DFT results

According to r²SCAN, CuSbSe (Cm) has a magnetic moment per formula unit of 0.00 μB. According to r²SCAN, Ca26CrS27 (No. 139) (remark: the magnetic order is undecided) has a magnetic moment per formula unit of 4.00 μB.